Task: estimate the r²SCAN result for orthorhombic FeNiPt2 [Pmmm].
Answer: cell volume (Z = 1) 54.12 Å³

Q: What does r2SCAN+rVV10 give for orthorhombic germanium(IV) selenide [Fdd2]?
A: The volume of the conventional unit cell is 2097 Å³, the number of atoms in the cell is 72 and the volume per atom is 29.13 Å³.

Task: estimate the r²SCAN result for Th3P4-type trititanium tetranitride.
Answer: unit cell volume (28 atoms) 255.8 Å³ and volume per atom 9.136 Å³

Q: What does PBEsol give for antiperovskite Y3SnC?
A: The unit cell volume (5 atoms) is 113.0 Å³.

Task: estimate the r2SCAN+rVV10 result for tetragonal Rb2TeI6 [P4/mnc].
Answer: unit cell volume (Z = 2) 766.8 Å³

Q: What does r2SCAN+rVV10 give for orthorhombic Zr2Pt3AgSb3 [Imm2]?
A: The conventional cell volume (Z = 2) is 386.5 Å³.

Q: What does HSE06 give for orthorhombic LaLu2Ga2 [Fmmm]?
A: The unit cell volume is 532.3 Å³ and the number of formula units Z is 4.

Q: What does SCAN give for rhombohedral Ti3VO6 [R3]?
A: The volume of the unit cell (hexagonal axes) is 308.1 Å³ and the number of atoms in the cell is 30.

Task: estimate the HSE12s result for Ti3Cu4Si2 [P-62m].
Answer: cell volume V 122.5 Å³ and number of formula units Z 1

Task: estimate the SevenNet-l3i5 (machine-learned potential) result for rhombohedral Ti5Al2C3 [R-3m].
Answer: unit cell volume (hexagonal axes, Z = 3) 398.7 Å³

Task: estimate the PBE result for Li7Ag2N3 [R-3m].
Answer: conventional cell volume (hexagonal axes, 36 atoms) 425.2 Å³

Task: estimate the r2SCAN+D3(BJ)-ATM result for Ca2RhAgN [P4/mmm].
Answer: unit cell volume (Z = 1) 94.41 Å³

Task: estimate the PBEsol result for monoclinic V2CuNi [C2/m].
Answer: cell volume (16 atoms) 187.8 Å³

Task: estimate the r²SCAN result for LiGeSe2 [P-1].
Answer: volume of the conventional unit cell 571.0 Å³ and number of atoms in the cell 24

Task: estimate the r²SCAN result for rhombohedral Na6Th7GeF30 [R-3].
Answer: conventional cell volume (hexagonal axes, 132 atoms) 1818 Å³

Q: What does r²SCAN give for tetragonal Ba4Hf3Te10 [I4/mmm]?
A: The conventional cell volume (34 atoms) is 1249 Å³.

Task: estimate the r2SCAN+U result for NiMn2SnO6 [P1].
Answer: unit cell volume (10 atoms) 107.4 Å³

Task: estimate the r²SCAN result for Co6HfGe4 [P-6m2].
Answer: cell volume V 138.5 Å³ and number of formula units Z 1

Task: estimate the GFN1-xTB (tight binding) result for monoclinic InGaAl5PAs6 [Cm].
Answer: unit-cell volume (Z = 2) 627.8 Å³

Task: estimate the r2SCAN+U result for trigonal ScRhTiO6 [P312].
Answer: unit cell volume (Z = 1) 99.72 Å³ and volume per atom 11.08 Å³

Task: estimate the PBEsol result for trigonal ZrSiC2 [P3m1].
Answer: unit cell volume (Z = 2) 105.4 Å³ and volume per atom 13.17 Å³

Task: estimate the MACE-MPA-0 (machine-learned potential) result for half-Heusler NaCdAs.
Answer: cell volume V 291.0 Å³ and number of atoms in the cell 12

Q: What does HSE06 give for hexagonal Sc4InGaN2 [P-6m2]?
A: The cell volume V is 131.2 Å³ and the number of formula units Z is 1.

Q: What does r²SCAN give for CaPt2Ge2 [P4/nmm]?
A: The unit-cell volume is 187.5 Å³, the number of atoms in the cell is 10 and the volume per atom is 18.75 Å³.